r²SCAN + spin-orbit coupling predicts that Fr3(B12H12)Br [#166] has a valence spin splitting of 0.00 meV, a valence spin splitting coefficient α of 0.00 eV Å, a conduction spin splitting of 0.00 meV and a conduction spin splitting coefficient α of 0.00 eV Å.

r2SCAN predicts that Cs2RbRuF6 [#225] has a mean Bader charge (Cs) of 0.93 e, a mean Bader charge (Rb) of 0.90 e, a mean Bader charge (Ru) of 1.78 e and a mean Bader charge (F) of -0.76 e.